Simulation summary

Calculations on Li$_{11}$Mg$_2$Ga$_5$Al$_6$O$_{24}$ (C2/m) with DFT-r2SCAN yield a volume of the conventional unit cell of 810.2 Å³ and a number of atoms in the cell of 96.
Calculations on Rb2CdCl2Br2 (I4/mmm) with PET-OMat-S+D3(BJ) (machine-learned potential) yield a cell volume V of 466.3 Å³ and a number of formula units Z of 2.
Calculations on CaIrAl$_4$Si$_2$ (P4/mmm) with PET-OMAD-S (machine-learned potential) yield a volume of the unit cell (Z = 1) of 142.6 Å³.
Calculations on Cd5(BO3)3I (Cm) with DFT-r2SCAN yield a cell volume (Z = 2) of 492.5 Å³.
Calculations on AlNbN$_2$ (R$\bar{3}$m) with MACE-MPA-0 (machine-learned potential) yield a cell volume V (hexagonal axes) of 116.9 Å³ and a number of formula units Z of 3.
With r²SCAN+D4, we obtain for Sc2ZrC2Bi2 (R-3m) a unit-cell volume (hexagonal axes) of 415.8 Å³ and a number of formula units Z of 3.
With r²SCAN+U, we obtain for Zn3Fe4Mo6O24 (P-1) a unit cell volume of 513.2 Å³ and a number of formula units Z of 1.
Calculations on YCu$_2$Br$_6$ (C2/c) with r²SCAN+U+rVV10 yield a unit cell volume (Z = 4) of 1051 Å³ and a volume per atom of 29.19 Å³.